Calculations on Ac2CoFeO6 (space group P4/mmm) with HSE06 yield a sizes of the largest moments within atomic spheres (Fe) of 3.95 μB and a sizes of the largest moments within atomic spheres (Co) of 0.14 μB. With HSE06, we obtain for CsRbMoSeS2 (space group C2/m) a sizes of the largest moments within atomic spheres (Mo) of 0.64 μB. Calculations on ordered Sr2FeW0.5Mo0.5O6 (space group P-1) with HSE06 yield a sizes of the largest moments within atomic spheres (Fe) of 3.91 μB, a sizes of the largest moments within atomic spheres (Mo) of 0.87 μB and a sizes of the largest moments within atomic spheres (O) of 0.11 μB. Calculations on jacobsite (MnFe2O4) with HSE06 yield a sizes of the largest moments within atomic spheres (Fe) of 4.04 μB, a sizes of the largest moments within atomic spheres (Mn) of 3.96 μB and a sizes of the largest moments within atomic spheres (O) of 0.26 μB. Experimentally, it has an ordered moment of 4.6 μB (spinel, powder, for Fe, 4.2 K, mean over octahedral B site, mostly Fe, some Mn, neutron diffraction) and an ordered moment of 4.6 μB (spinel, powder, for Mn, 4.2 K, mean over tetrahedral A site, about 81% Mn, rest Fe, neutron diffraction).